First-principles data

With r²SCAN, we obtain for Cr2FeGeN [Pmm2] an E_above_hull of 180 meV per atom, a cohesive energy of 4.25 eV per atom, a N(EF) of 0.51 per eV per atom, a bare Sommerfeld coefficient of 6.05 mJ/(mol K²) and a volumetric mass density of 6.68 g/cc.

With PBEsol+DMFT, we obtain for Al₄CoCu [R-3m, #166] a linear specific heat coefficient γ of 7.236 mJ/(mol K²).

Calculations on Ba3Zn4Ga2 [C2/m] with r²SCAN yield an E_above_hull of 52 meV per atom, a cohesive energy of 2.27 eV per atom, a N(EF) of 0.77 per eV per atom, a bare Sommerfeld coefficient of 16.29 mJ/(mol K²) and a volumetric mass density of 5.45 g/cc.

With PBEsol+DMFT, we obtain for O₄Pb₂V [I4/mmm, #139] a linear specific heat coefficient γ of 35.672 mJ/(mol K²).